As2 O1 Yb4 in I4/mmm was studied in DFT-r2SCAN, where its unit cell volume equals 307.0 Å³, its number of atoms in the cell equals 14 and its volume per atom equals 21.93 Å³.

Within r²SCAN+rVV10, Na1 S2 Sn1 in R$\bar{3}$m is found to have a unit cell volume (hexagonal axes) of 259.6 Å³ and a number of formula units Z of 3.

Within SevenNet-l3i5+D3(BJ) (machine-learned potential), Ag1 Au1 Cl4 Cs2 F2 in Fmmm is found to have a cell volume of 1079 Å³ and a number of formula units Z of 4.

Within DFT-PBEsol, Au4 Ba3 Cd1 Mg3 in Cm is found to have a volume of the unit cell (Z = 2) of 577.1 Å³.

Within DFT-r2SCAN, Ta5W4Zn in P4/mmm is found to have a cell volume V (Z = 1) of 166.5 Å³ and a volume per atom of 16.65 Å³.

Within DFT-r2SCAN, SrAu5 in P6/mmm is found to have a volume of the unit cell of 127.9 Å³ and a number of atoms in the cell of 6.

Within DFT-PBEsol, N1 Sc3 Zn1 in Cmcm is found to have a unit cell volume (Z = 4) of 330.3 Å³.

In3 Mg1 Sn2 in Cmmm was studied in DFT-r2SCAN, where its unit cell volume equals 306.3 Å³, its number of atoms in the cell equals 12 and its volume per atom equals 25.52 Å³.

Ge1 Pb3 Si6 in R3m was studied in HISS, where its cell volume V (hexagonal axes, 30 atoms) equals 756.5 Å³.

Within DFT-HSE06, Ba1 In4 P4 Sr3 in I4mm is found to have a unit-cell volume of 725.9 Å³, a number of formula units Z of 2 and a volume per atom of 30.25 Å³.

Co1 Fe1 La2 O6 in C2/c was studied in PET-OMat-S (machine-learned potential), where its conventional cell volume (40 atoms) equals 474.4 Å³.

Within r²SCAN+D3(BJ), zinc-blende ZnSe in F-43m is found to have a cell volume V (8 atoms) of 178.0 Å³ and a volume per atom of 22.25 Å³.

Within PBE+D3(BJ), Ge1 Se2 in P$\bar{3}$m1 is found to have a volume of the conventional unit cell of 66.67 Å³ and a number of atoms in the cell of 3.

Gd4 Li1 Rh1 Si4 in P2$_{1}$/m was studied in DFT-r2SCAN, where its conventional cell volume equals 413.6 Å³ and its number of atoms in the cell equals 20.

Within r²SCAN+rVV10, Ag2 K1 S4 V1 in Pma2 is found to have a volume of the unit cell of 427.4 Å³ and a number of atoms in the cell of 16.

Within DFT-r2SCAN, B4 Ta2 V3 in P$\bar{6}$m2 is found to have a unit-cell volume of 189.0 Å³, a number of formula units Z of 2 and a volume per atom of 10.50 Å³.

Within DFT-HSE06, GaAlAsSb in Pmc21 is found to have a unit cell volume of 207.4 Å³, a number of atoms in the cell of 8 and a volume per atom of 25.93 Å³.

Within DFT-r2SCAN, Al6 As3 P2 Sb1 in Cm is found to have a volume of the unit cell (24 atoms) of 552.4 Å³ and a volume per atom of 23.02 Å³.

Within rev-vdW-DF2, In1 S3 Sb1 in Cmc2$_{1}$ is found to have a cell volume of 477.9 Å³ and a number of atoms in the cell of 20.

Within PET-OMat-S+D3(BJ) (machine-learned potential), Ga8 Se7 Te1 in P3m1 is found to have a unit cell volume of 403.2 Å³ and a number of formula units Z of 1.

Li1 N3 in C2/m was studied in r²SCANh, where its cell volume (8 atoms) equals 85.20 Å³ and its volume per atom equals 10.65 Å³.

Within PET-OMat-S (machine-learned potential), Au1 Ir3 in I4/mmm is found to have a unit cell volume (8 atoms) of 121.9 Å³.

Ga2 N4 Sn1 Zn1 in Pmn2$_{1}$ was studied in r²SCAN+rVV10, where its unit-cell volume (16 atoms) equals 197.1 Å³.

Within r²SCAN+rVV10, Pt2 Se1 in P2$_{1}$/m is found to have a unit cell volume of 1315 Å³ and a number of formula units Z of 24.